Computed values

We ran HSE06+SOC on free carriers (electrons) in B2MgO6Pt (R-3) and found that its thermoelectric power (TEP) at 600 K with doping of 1e+18 per cubic centimetre is -835 μV K⁻¹, its thermoelectric power (TEP) at 600 K with doping of 1e+19 per cubic centimetre is -636 μV K⁻¹, its thermoelectric power (TEP) at 600 K with doping of 1e+20 per cubic centimetre is -438 μV K⁻¹ and its thermoelectric power (TEP) at 600 K with doping of 1e+21 per cubic centimetre is -239 μV K⁻¹.

We ran r2SCAN+SOC on free carriers (electrons) in As2O7SrZn (P21/c) and found that its thermoelectric power (TEP) at 600 K with doping of 1e+18 per cubic centimetre is -479 μV K⁻¹, its thermoelectric power (TEP) at 600 K with doping of 1e+19 per cubic centimetre is -284 μV K⁻¹ and its thermoelectric power (TEP) at 600 K with doping of 1e+20 per cubic centimetre is -115 μV K⁻¹.

We ran HSE06+SOC on p-type transport in Bi2Cu2O2SeTe (P4mm) and found that its thermoelectric power (TEP) at 600 K with doping of 1e+18 per cubic centimetre is 12 μV K⁻¹, its thermoelectric power (TEP) at 600 K with doping of 1e+19 per cubic centimetre is 229 μV K⁻¹, its thermoelectric power (TEP) at 600 K with doping of 1e+20 per cubic centimetre is 280 μV K⁻¹ and its thermoelectric power (TEP) at 600 K with doping of 1e+21 per cubic centimetre is 98 μV K⁻¹.

When p-type transport in monoclinic AsSi is calculated with HSE06+SOC, the thermoelectric power (TEP) at 600 K with doping of 1e+18 per cubic centimetre is 596 μV K⁻¹, the thermoelectric power (TEP) at 600 K with doping of 1e+19 per cubic centimetre is 397 μV K⁻¹, the thermoelectric power (TEP) at 600 K with doping of 1e+20 per cubic centimetre is 196 μV K⁻¹ and the thermoelectric power (TEP) at 600 K with doping of 1e+21 per cubic centimetre is 35 μV K⁻¹.

We ran r2SCAN+SOC on free carriers (electrons) in CuS8Sc5 (F-43m) (remark: The undoped crystal's own electrons and holes change the coefficient by 10 μV/K or more up to 10¹⁸ per cm³ at 900 K, and the second set's often at heavier doping and lower temperature too. Those values hang on the gap, and on giving electrons and holes the same relaxation time. r2SCAN usually makes a gap too narrow. HSE06 gives these bands a gap of 2.09 eV) and found that its thermoelectric power (TEP) at 600 K with doping of 1e+18 per cubic centimetre is -652 μV K⁻¹, its thermoelectric power (TEP) at 600 K with doping of 1e+19 per cubic centimetre is -454 μV K⁻¹, its thermoelectric power (TEP) at 600 K with doping of 1e+20 per cubic centimetre is -260 μV K⁻¹ and its thermoelectric power (TEP) at 600 K with doping of 1e+21 per cubic centimetre is -98 μV K⁻¹.

We ran HSE06+SOC on p-type transport in AlCl4Tl (Pnma) and found that its thermoelectric power (TEP) at 600 K with doping of 1e+18 per cubic centimetre is 715 μV K⁻¹, its thermoelectric power (TEP) at 600 K with doping of 1e+19 per cubic centimetre is 517 μV K⁻¹, its thermoelectric power (TEP) at 600 K with doping of 1e+20 per cubic centimetre is 319 μV K⁻¹ and its thermoelectric power (TEP) at 600 K with doping of 1e+21 per cubic centimetre is 128 μV K⁻¹.

When electrons in TlP5 (Pmc21) is calculated with r2SCAN+SOC, the thermoelectric power (TEP) at 600 K with doping of 1e+18 per cubic centimetre is -642 μV K⁻¹, the thermoelectric power (TEP) at 600 K with doping of 1e+19 per cubic centimetre is -444 μV K⁻¹, the thermoelectric power (TEP) at 600 K with doping of 1e+20 per cubic centimetre is -252 μV K⁻¹ and the thermoelectric power (TEP) at 600 K with doping of 1e+21 per cubic centimetre is -86 μV K⁻¹.

When holes in K2ReH9 (P-62m) is calculated with HSE06+SOC (remark: The holes are so heavy that they may hop rather than move in bands, which the calculation assumes), the thermoelectric power (TEP) at 600 K with doping of 1e+18 per cubic centimetre is 764 μV K⁻¹, the thermoelectric power (TEP) at 600 K with doping of 1e+19 per cubic centimetre is 565 μV K⁻¹, the thermoelectric power (TEP) at 600 K with doping of 1e+20 per cubic centimetre is 367 μV K⁻¹ and the thermoelectric power (TEP) at 600 K with doping of 1e+21 per cubic centimetre is 168 μV K⁻¹.

When p-type transport in Ba4Hf3O10 (I4/mmm) is calculated with HSE06+SOC, the thermoelectric power (TEP) at 600 K with doping of 1e+18 per cubic centimetre is 817 μV K⁻¹, the thermoelectric power (TEP) at 600 K with doping of 1e+19 per cubic centimetre is 618 μV K⁻¹, the thermoelectric power (TEP) at 600 K with doping of 1e+20 per cubic centimetre is 420 μV K⁻¹ and the thermoelectric power (TEP) at 600 K with doping of 1e+21 per cubic centimetre is 223 μV K⁻¹.

When p-type transport in ordered Ga0.25Al0.75N (Pm) is calculated with HSE06+SOC, the thermoelectric power (TEP) at 600 K with doping of 1e+18 per cubic centimetre is 742 μV K⁻¹, the thermoelectric power (TEP) at 600 K with doping of 1e+19 per cubic centimetre is 544 μV K⁻¹, the thermoelectric power (TEP) at 600 K with doping of 1e+20 per cubic centimetre is 348 μV K⁻¹ and the thermoelectric power (TEP) at 600 K with doping of 1e+21 per cubic centimetre is 171 μV K⁻¹.

We ran r2SCAN+SOC on free carriers (electrons) in NaRbS (P4/nmm) and found that its thermoelectric power (TEP) at 600 K with doping of 1e+18 per cubic centimetre is -432 μV K⁻¹, its thermoelectric power (TEP) at 600 K with doping of 1e+19 per cubic centimetre is -239 μV K⁻¹ and its thermoelectric power (TEP) at 600 K with doping of 1e+20 per cubic centimetre is -85 μV K⁻¹.

We ran r2SCAN+SOC on free carriers (electrons) in GaOPSr (P63mc) and found that its thermoelectric power (TEP) at 600 K with doping of 1e+18 per cubic centimetre is -631 μV K⁻¹, its thermoelectric power (TEP) at 600 K with doping of 1e+19 per cubic centimetre is -434 μV K⁻¹, its thermoelectric power (TEP) at 600 K with doping of 1e+20 per cubic centimetre is -241 μV K⁻¹ and its thermoelectric power (TEP) at 600 K with doping of 1e+21 per cubic centimetre is -84 μV K⁻¹.

When free carriers (electrons) in Au2CaO16S4 (C2/m) is calculated with HSE06+SOC (remark: The electrons are so heavy that they may hop rather than move in bands, which the calculation assumes), the thermoelectric power (TEP) at 600 K with doping of 1e+18 per cubic centimetre is -797 μV K⁻¹, the thermoelectric power (TEP) at 600 K with doping of 1e+19 per cubic centimetre is -599 μV K⁻¹, the thermoelectric power (TEP) at 600 K with doping of 1e+20 per cubic centimetre is -400 μV K⁻¹ and the thermoelectric power (TEP) at 600 K with doping of 1e+21 per cubic centimetre is -202 μV K⁻¹.

We ran HSE06+SOC on electrons in Bi2MoO6 (Pca21) and found that its thermoelectric power (TEP) at 600 K with doping of 1e+18 per cubic centimetre is -676 μV K⁻¹, its thermoelectric power (TEP) at 600 K with doping of 1e+19 per cubic centimetre is -478 μV K⁻¹, its thermoelectric power (TEP) at 600 K with doping of 1e+20 per cubic centimetre is -284 μV K⁻¹ and its thermoelectric power (TEP) at 600 K with doping of 1e+21 per cubic centimetre is -109 μV K⁻¹.

When holes in Mg2CdSe3 (Cc) is calculated with r2SCAN+SOC, the thermoelectric power (TEP) at 600 K with doping of 1e+18 per cubic centimetre is 679 μV K⁻¹, the thermoelectric power (TEP) at 600 K with doping of 1e+19 per cubic centimetre is 481 μV K⁻¹, the thermoelectric power (TEP) at 600 K with doping of 1e+20 per cubic centimetre is 287 μV K⁻¹ and the thermoelectric power (TEP) at 600 K with doping of 1e+21 per cubic centimetre is 117 μV K⁻¹.

We ran r2SCAN+SOC on p-type transport in BaO6Sr5 (C2/m) and found that its thermoelectric power (TEP) at 600 K with doping of 1e+18 per cubic centimetre is 785 μV K⁻¹, its thermoelectric power (TEP) at 600 K with doping of 1e+19 per cubic centimetre is 587 μV K⁻¹, its thermoelectric power (TEP) at 600 K with doping of 1e+20 per cubic centimetre is 389 μV K⁻¹ and its thermoelectric power (TEP) at 600 K with doping of 1e+21 per cubic centimetre is 195 μV K⁻¹.